DFT results

- Si(111) with an a-SiO<sub>2</sub> overlayer: r2SCAN with dielectric-dependent hybrid r2SCAN band edges (remark: the glass was annealed by switching bonds; doubtful; this method missed its lab check) internal photoemission threshold 4.43 eV